mixed CH3/H-terminated Ge(111) (CH3:H = 2:1) by DFT (PBEsol) (remark: counted from the hydrogen-terminated face) → added surface stress 0.0140 N/m